DFT results

## Ga$_4$ZnBa$_2$Si$_3$ (space group No. 115)
r2SCAN meta-GGA results
bandwidth of hyperbolic dispersion: 0.43 eV
absorptive part ε$_2$ of the interband dielectric function averaged from 800 to 2500 nm: 29

## Ni$_5$Pd$_4$ (space group No. 139)
HSE06 hybrid DFT results
average DOS within approximately ±0.4 eV of the Fermi level: 0.404 states/eV per atom
spin polarization around the Fermi energy: -47.09 %
largest local magnetic moment (spin contribution): 1.025 μB

## BaPdGe2 (space group Cmcm)
r2SCAN meta-GGA results
imaginary part of the interband dielectric function at 3 eV: 9.5
imaginary part of the interband dielectric function at 5 eV: 6.7

## orthorhombic SiS2 (space group Ibam), temperature: 300
HSE06+D3 results
largest principal value of the lattice thermal conductivity tensor at 300 K (HSE06, phonon BTE): 37.93 W m-1 K-1
mean phonon thermal conductivity κ$_{ph}$ at 300 K for isotopically pure material (Boltzmann transport, HSE06): 13.91 W m-1 K-1
4ph share of the total scattering rate of heat-carrying phonons at 300 K (HSE06 phonon BTE): 18.4 %
phonon mean free path at 50% cumulative lattice thermal conductivity at 300 K (BTE, HSE06): 31.3 nm
lattice contribution to the a-axis thermal conductivity at 300 K (HSE06 + BTE): 1.55 W m-1 K-1
b-axis lattice thermal conductivity at 300 K (HSE06, phonon BTE): 1.45 W m-1 K-1

## 6H-SiC(000$\bar{1}$)–Ni$_3$Sb interface
r2SCAN meta-GGA results
interfacial energy per unit area (γ$_{int}$): 1.10 J/m2

## K2BaMoWO8 (space group R3m)
HISS results
remark: doubtful: the cell and its end members may not have kept one structure
mixing energy relative to K$_2$BaMo$_2$O$_8$ and K$_2$BaW$_2$O$_8$ in the R$\bar{3}$m structure: 0.141 meV atom⁻¹

## Nb3V8Au (space group P3m1)
r2SCAN meta-GGA results
total spin moment (SOC included): 1.00 μB per formula unit

## Zn$_2$Sr (space group No. 194)
r2SCAN meta-GGA results
bare conduction-electron plasma energy E$_p$: 4.04 eV
smallest principal Drude plasma energy ħω_p: 3.61 eV
first (lowest) plasmon energy: 10.88 eV
localised surface plasmon Q factor (−ε$_1$/ε$_2$) for 633 nm light: 0.17
solar absorptance at zero transmittance: 34 %
T$_{vis}$ of a 10 nm film: 24 %

## Ti4GeSi7 (space group P-1)
r2SCAN meta-GGA results
average on-site force constant of Ti: 212 N/m
average on-site force constant of Ge: 180 N/m
average on-site force constant of Si: 160 N/m

## TaLiS$_3$ (space group No. 12)
r2SCAN+SOC results
VB spin splitting: 0.00 meV
valence-band spin-splitting coefficient α: 0.00 eV Å
conduction-electron spin splitting: 0.00 meV
conduction-band spin-splitting coefficient α: 0.00 eV Å

## C$_{10}$H$_{10}$CuN$_2$O$_4$ (space group No. 2)
HSE06 hybrid DFT results
calculated minimum direct band gap: 3.92 eV

## rutile-type IrO$_2$, V$_\text{Ir}^{0}$ center, μ_Ir at the Ir-rich limit
r2SCAN meta-GGA results
unrelaxed formation energy E$_f$: 4.81 eV
net moment change: 0.0 μB